Calculated properties

compound	space group	method	result
Mg3TiNi2	Fd-3m	r2SCAN	volume of the conventional unit cell 1546 Å³; number of formula units Z 16; volume per atom 16.10 Å³
anti-ThCr2Si2-type La2BiO2	-	r2SCAN	volume of the conventional unit cell (Z = 2) 236.9 Å³
hexagonal magnesium diboride	-	PET-OMAD-S (machine-learned potential)	volume of the conventional unit cell (3 atoms) 28.44 Å³
Ga4NAs3	P3m1	GFN1-xTB (tight binding)	volume of the conventional unit cell (Z = 1) 169.3 Å³
Fe4CoGa2	R-3m	r2SCAN	volume of the conventional unit cell (hexagonal axes, Z = 3) 254.5 Å³
HfNbCN	P4/mmm	r2SCAN	volume of the conventional unit cell (Z = 1) 45.68 Å³
Pb4(BO3)2(SO4)	P21/c	rVV10	volume of the conventional unit cell 1017 Å³; number of atoms in the cell 68; volume per atom 14.96 Å³
tetragonal strontium zirconium oxide	-	MACE-MPA-0+D3(BJ) (machine-learned potential)	volume of the conventional unit cell 283.2 Å³; number of atoms in the cell 20
Al2AsSb	C222	r2SCAN	volume of the conventional unit cell 623.6 Å³; number of atoms in the cell 24
sodium germanate	C2/m	r²SCANh	volume of the conventional unit cell (Z = 4) 247.0 Å³; volume per atom 10.29 Å³
Sr3YScAs4	Pnma	r2SCAN	volume of the conventional unit cell (36 atoms) 1039 Å³
BaSrLi2Bi2Te6	Pm	PBEsol	volume of the conventional unit cell 391.8 Å³; number of formula units Z 1
Gd2Sc2Tl2O	I4/mmm	r2SCAN	volume of the conventional unit cell 317.5 Å³; number of atoms in the cell 14
Ge3ZrO8	P-4m2	PBE	volume of the conventional unit cell (12 atoms) 128.3 Å³; volume per atom 10.69 Å³
ZrTi2B6	R-3m	PBE	volume of the conventional unit cell (hexagonal axes, Z = 3) 248.3 Å³
B2 FeRh	Pm-3m	r2SCAN	volume of the conventional unit cell 26.78 Å³; number of formula units Z 1
beta-gallia	-	PET-OMAD-S (machine-learned potential)	volume of the conventional unit cell 211.4 Å³; number of atoms in the cell 20
3R-molybdenum diselenide	R3m	rev-vdW-DF2	volume of the conventional unit cell (hexagonal axes, 9 atoms) 184.2 Å³
ScAuAg	I4mm	PBEsol	volume of the conventional unit cell (6 atoms) 107.3 Å³
Ba4SnGeO8	Pm	PBEsol	volume of the conventional unit cell 255.1 Å³; number of formula units Z 1; volume per atom 18.22 Å³
SrAg2Cu	R3m	HSE06	volume of the conventional unit cell (hexagonal axes, 12 atoms) 290.8 Å³
MgO	Fm-3m	PET-OMat-S (machine-learned potential)	volume of the conventional unit cell 77.12 Å³; number of formula units Z 4; volume per atom 9.640 Å³
lithium metaborate	Pca21	r2SCAN	volume of the conventional unit cell 228.8 Å³; number of formula units Z 8; volume per atom 7.150 Å³
W2Zr3C5	R-3m	r2SCAN	volume of the conventional unit cell (hexagonal axes) 356.9 Å³; number of atoms in the cell 30